According to DFT-r2SCAN, Cu₃Au₃Nb₂Se₈ (R3m) (temperature: 300) has a lattice thermal conductivity along c at 300 K by the Boltzmann equation in r2SCAN of 0.67 W/(m K).
At the GW (G0W0 from r2SCAN) level, rocksalt PbSe (Fm3̄m) shows a computed least direct gap of 0.87 eV, a quasiparticle weight at valence top of 0.76, a quasiparticle weight at conduction bottom of 0.78, a computed band gap with spin-orbit coupling of 0.32 eV and a computed least direct gap with spin-orbit coupling of 0.32 eV. Experiment gives it a smallest direct gap of 0.29 eV (rocksalt, 300 K) and a band gap of 0.28 eV (direct).
At the SevenNet-0 (machine-learned potential) level, K₂NaZnF₆ (Fm3̄m) shows a longitudinal speed of sound in a polycrystal of 4.604 km/s, a transverse speed of sound in a polycrystal of 2.458 km/s and an elastic Debye temperature of 330.5 K.
At the DFT-r2SCAN level, Hf₄InC₃ (P6₃/mmc) shows a resistivity times mean free path along worst axis of 85.4 ×10⁻¹⁶ Ω m².